With PBEsol, we obtain for Mo₂WTaN₄ (P3̄m1) a unit cell volume (Z = 1) of 80.31 Å³.
Calculations on Al₄C₂Ge (R3m) with LDA yield a cell volume (hexagonal axes) of 297.1 Å³, a number of formula units Z of 3 and a volume per atom of 14.15 Å³.
Calculations on AlAu₂ (Cmc2₁) with WC yield a unit cell volume of 202.3 Å³ and a number of formula units Z of 4.
Calculations on ScGeNO₂ (I2₁2₁2₁) with r2SCAN yield a volume of the unit cell of 204.0 Å³ and a number of atoms in the cell of 20.
With PBE, we obtain for NbFeSr₂O₆ (P4/mmm) (remark: not the ground state) a cell volume V (Z = 1) of 127.7 Å³ and a volume per atom of 12.77 Å³.
With SevenNet-0 (machine-learned potential), we obtain for AlCu₄Co₃ (P3m1) a unit-cell volume (8 atoms) of 94.83 Å³.
With vdW-DF3-opt1, we obtain for VCsN₂ (Fd3̄m) a cell volume V of 571.1 Å³ and a number of formula units Z of 8.
Calculations on Zr2MnNi2 (Immm) with PBEsol yield a unit cell volume of 153.5 Å³, a number of atoms in the cell of 10 and a volume per atom of 15.35 Å³.